Bi3InO7 in C2221, No. 20 by HSE06 with spin–orbit coupling → Seebeck coefficient at zero doping and T = 300 K -314 μV K⁻¹, Seebeck coefficient at zero doping and T = 600 K -106 μV K⁻¹, Seebeck coefficient at zero doping and T = 900 K -40 μV K⁻¹
ordered Ga0.25Al0.75P0.75Sb0.25 in Amm2, No. 38 by PBEsol → lowest zone-center optical phonon frequency (negative if imaginary) 49.81 cm⁻¹